{"formula": "VTe", "sg": "Cmcm", "xc": "PBEsol", "cell volume (Z = 4) [Å³]": 165.8}